Computed values

Compound & Space group & Method & Remark & Result \\
\hline
K$_{3}$NaGa$_{4}$O$_{8}$ (potassium sodium gallium oxide) & P2$_{1}$ & r2SCAN & - & volume of the unit cell 473.3 Å³; number of atoms in the cell 32 \\
intermetallic TaCr$_{5}$ & Cmmm & PBEsol & - & volume of the unit cell (Z = 2) 147.3 Å³; volume per atom 12.27 Å³ \\
TaTcIrAl & P42/mmc & PET-MAD-S 1.6 (machine-learned potential) & - & volume of the unit cell (Z = 2) 118.6 Å³ \\
Zr2Zn3 & P4/mbm & r2SCAN & - & volume of the unit cell 177.8 Å³; number of atoms in the cell 10 \\
Sr16Sc7GaW8O48 & P-1 & HSE06 & - & volume of the unit cell (80 atoms) 1023 Å³ \\
RbTaBr6 & R-3m & PBEsol & - & volume of the unit cell (hexagonal axes) 810.3 Å³; number of atoms in the cell 24 \\
InAlSn2 & P4/mmm & HSE06 & doubtful: it relaxed to a cell whose proportions differ from the given one's by over 8% & volume of the unit cell 99.14 Å³; number of formula units Z 1; volume per atom 24.79 Å³ \\
T′-Sm$_{2}$CuO$_{4}$ & I4/mmm & r2SCAN & - & volume of the unit cell (14 atoms) 183.5 Å³ \\
CuSbSe2 & P3m1 & PET-OMAD-S (machine-learned potential) & - & volume of the unit cell (4 atoms) 99.34 Å³ \\
La$_{2}$Al$_{3}$Ge (lanthanum aluminum germanide) & R-3m & r2SCAN & - & volume of the unit cell (hexagonal axes) 398.2 Å³; number of atoms in the cell 18; volume per atom 22.12 Å³ \\
TiAgAl & Immm & EAM (force field) & - & volume of the unit cell 215.2 Å³; number of formula units Z 4 \\
intermetallic AgPtGa$_{8}$ & C222 & r2SCAN & doubtful & volume of the unit cell (Z = 2) 372.9 Å³ \\
Nb12Ga6BC5 & P-31m & r2SCAN & - & volume of the unit cell 349.1 Å³; number of atoms in the cell 24 \\
Se2 Si2 Zr5 & Cmce & r2SCAN & - & volume of the unit cell (36 atoms) 688.3 Å³ \\
intermetallic Ti$_{2}$Pd$_{2}$GaBi & I-42d & r2SCAN & - & volume of the unit cell (24 atoms) 460.9 Å³ \\
RbCuZrS$_{3}$ (rubidium copper zirconium sulfide) & Cmcm & PBE+D3 & - & volume of the unit cell (24 atoms) 525.6 Å³ \\